{"compound": "HgPbS₃SeZn₂", "space_group": "No. 8", "method": "PBEsol", "unit cell volume (16 atoms) [Å³]": 406.5, "volume per atom [Å³]": 25.41}
{"compound": "Ni₃Sb₄V₃", "space_group": "No. 82", "method": "PBE", "unit cell volume (40 atoms) [Å³]": 693.2}
{"compound": "TiTaRu2", "space_group": "P4/mmm", "method": "MACE-MPA-0 (machine-learned potential)", "cell volume [Å³]": 60.61, "number of formula units Z": 1}
{"compound": "O₂Ti", "space_group": "No. 152", "method": "PBE", "unit cell volume (Z = 3) [Å³]": 181.0}
{"compound": "AmClF₂", "space_group": "No. 63", "method": "r2SCAN", "unit cell volume [Å³]": 280.3, "number of formula units Z": 4}
{"compound": "InSe", "space_group": "No. 58", "method": "SG4", "remark": "doubtful: it relaxed to a cell whose proportions differ from the given one's by over 8%", "unit-cell volume (Z = 4) [Å³]": 199.4}
{"compound": "Sn₃Te₈Zr", "space_group": "No. 164", "method": "rVV10", "cell volume V [Å³]": 393.6, "number of atoms in the cell": 12, "volume per atom [Å³]": 32.80}
{"compound": "Hg₂O₈Pd₂Pt", "space_group": "No. 12", "method": "MACE-MPA-0 (machine-learned potential)", "unit cell volume [Å³]": 357.6, "number of atoms in the cell": 26}
{"compound": "TaTiMoPt", "space_group": "I4/mmm", "method": "HSE06", "unit cell volume (16 atoms) [Å³]": 257.2}
{"compound": "CsSbSn", "space_group": "No. 156", "method": "TM", "unit cell volume [Å³]": 120.2, "number of formula units Z": 1, "volume per atom [Å³]": 40.08}
{"compound": "Zr4As3P", "space_group": "R-3m", "method": "r2SCAN", "cell volume (hexagonal axes) [Å³]": 477.1, "number of atoms in the cell": 24, "volume per atom [Å³]": 19.88}
{"compound": "Cl₆InVY", "space_group": "No. 163", "method": "r2SCAN+U+rVV10", "unit cell volume [Å³]": 522.0, "number of atoms in the cell": 18, "volume per atom [Å³]": 29.00}